r2SCAN shifted to the HSE06 gap run on La3PtGa5O14 (space group P321, no. 150) finished: static index of refraction (electronic only) = 1.95, ε_∞ = 3.80, refractive index at a wavelength of 589 nm = 1.99, long-wavelength birefringence = 0.044, optical anisotropy Δn (589 nm) = 0.048, Abbe number (ν_d) = 37
GGA-PBEsol run on CaZr2N3 (space group P-3m1, no. 164) finished: ρ = 5.84 g/cm^3, decomposition energy (negative if stable) = -13 meV/atom, density of states at the Fermi level = 0.20 per eV per atom
r2SCAN+rVV10 and r2SCAN run on Ba4WN4Cl2 (space group P21/m, no. 11) finished: frequency of the strongest IR mode = 723 cm⁻¹, intensity of the strongest infrared line = 2021 km/mol, combined IR intensity of all vibrational modes = 7087 km/mol, highest infrared-active longitudinal optical mode frequency = 908 cm⁻¹
r2SCAN meta-GGA run on Mn2WSi (space group P4/mmm, no. 123) finished: formation energy = -0.07 eV per atom
HSE06 hybrid DFT run on InAl4Sb4As (space group Cm) finished: frequency of the lowest Γ-point optical mode (negative values denote imaginary frequencies) = 47.28 cm⁻¹
r2SCAN meta-GGA run on Ca2CdSeO6 (space group R-3, no. 148) (remark: without LO-TO splitting) finished: highest phonon wavenumber at q = 0 (without LO–TO splitting) = 712 cm⁻¹
GGA-PBEsol run on Li2CdGeSe2Te2 (space group Fmm2, no. 42) finished: calculated VBM–CBM gap = 0.49 eV
HSE06 + spin-orbit coupling run on KSCN (space group Pbcm), electrons finished: maximum power factor divided by relaxation time at 300 K = 11 ×10¹⁰ W/(m K² s), maximum power factor divided by relaxation time at 600 K = 31 ×10¹⁰ W/(m K² s), maximum power factor divided by relaxation time at 900 K = 44 ×10¹⁰ W/(m K² s)
r2SCAN with HSE06 band edges run on zircon-type ScPO4 (space group I41/amd), interstitial Sc, in the growth that favours it most finished: E_form at the VBM (q = +3) = -5.61 eV, E_form at the VBM (q = +2) = -1.93 eV, E_form at the VBM (q = +1) = 2.44 eV, E_form at the VBM (q = 0) = 7.28 eV
r2SCAN+rVV10 run on LaInBr4 (space group R-3m, no. 166) finished: average Bader charge of La = 2.03 e, average Bader charge of In = 0.78 e, average Bader charge of Br = -0.70 e
r2SCAN meta-GGA run on Ca5Pd2Pt (space group I4/mcm, no. 140) finished: absorptive part of the interband relative permittivity at 3 eV = 6.3, absorptive part of the interband relative permittivity at 5 eV = 4.1
r2SCAN meta-GGA run on HfCuGa5 (space group P4/mmm) finished: Fermi-level density of states = 0.30 per eV per atom
r2SCAN+rVV10 run on MnS6F2 (space group C2/m, no. 12) finished: energy above the convex hull = 194 meV/atom, E_coh per atom = 3.41 eV per atom, ρ = 2.85 g/cm^3
HSE06 hybrid DFT run on WC-type ZrTe, Se atom occupying a Te lattice site (SeTe), 1 in 18 finished: substitutional energy = -0.66 eV
r2SCAN+rVV10 with HSE06 band edges run on RhSF (space group P3m1, no. 156), Cl atom occupying a F lattice site (ClF), in the growth that favours it most finished: defect formation enthalpy with the Fermi energy at midgap = 0.39 eV
r2SCAN+rVV10 run on GaSnON (space group Pca21) finished: average Bader charge of Ga = 1.71 e, average Bader charge of Sn = 1.28 e, average Bader charge of O = -1.35 e, average Bader charge of N = -1.65 e